Computed values

ordered In0.5Al0.5Sb (space group #115), vacancy-mediated Al self-diffusion, ion charge: 3, path: the easiest that leads in all three directions | r²SCAN+rVV10 on a learned potential's paths | 3D migration barrier via the mobile ion's own sites only 2.71 eV